Calculated properties

At the r²SCAN + spin-orbit coupling level, HfVSn₄ [I4/mcm] shows a spin magnetization of 0.08 T.